Calculated properties

Within DFT (r2SCAN), a H interstitial defect complexed with a W-on-Hf substitution (H(i)–W(Hf)) in ordered Hf0.5Zr0.5O2 in Pc, #7 (chemically ordered alloy) (remark: some electrons of W_Hf–H_i(-5) may be the host's own; W_Hf–H_i(-5) may not be converged; the host may rearrange around W_Hf–H_i(-5); some electrons of W_Hf(-4) may be the host's own) is found to have a binding energy Eb (W(Hf)^4- + H(i)^- -> (W(Hf)–H(i))^5-, isolated defects minus complex) of 0.23 eV.